First-principles data

DFT (r2SCAN) gives Sc2ZnGeO6 (space group R3) (+3.6% shear strain between [11-20] and [1-100]) a theoretical band-gap energy of 4.11 eV. r2SCAN+rVV10 predicts that FePt(001) on top of As2Te3(201) has a minimum interfacial distance of 2.33 Å and an interface dipole Δ of -0.06 eV. DFT (r2SCAN) gives PZT 50/50 (space group I4mm) a fixed-lattice dE_CBM/dT at 300 K of -0.01 meV/K, a zero-point renormalization of the conduction band minimum at fixed lattice parameters of -157 meV and a CB edge energy shift ΔE_c at 300 K excluding lattice expansion of -147 meV. DFT (r2SCAN) predicts that TiAl7 (space group Fm-3m) has a NN Al–Al separation of 2.82 Å and a Ti–Al nearest-neighbor distance of 2.82 Å. r2SCAN + spin-orbit coupling predicts that rubidium monofluorophosphate (space group Pnma) has a magnitude of the valence-band spin splitting of 0.00 meV, a valence-band spin-splitting coefficient α of 0.00 eV Å, a conduction-band spin splitting of 0.00 meV and a linear spin-splitting coefficient of the conduction band of 0.00 eV Å. revPBE gives olivine lithium manganese phosphate (remark: of the electrons alone, at long wavelengths) an index of refraction of 1.78 and a Δn of 0.0398. Experimentally, it has a refractive index of 1.669 (lithiophilite, at 589 nm, least principal value) and a size of the birefringence of 0.01 (lithiophilite, single crystal, at 589 nm). DFT (r2SCAN) gives CaTiTeO6 (space group P312) a theoretical minimum direct energy gap of 3.39 eV and a theoretical SOC-corrected band gap of 3.09 eV. r2SCAN shifted to the HSE06 gap gives cesium hexafluorophosphate (space group R-3) a long-wavelength refractive index of 1.40, a high-frequency relative permittivity of 1.96, a n at 589 nm of 1.40, a double refraction at long wavelengths of 0.005, a birefringence at 589 nm of 0.005 and a ν_d of 120.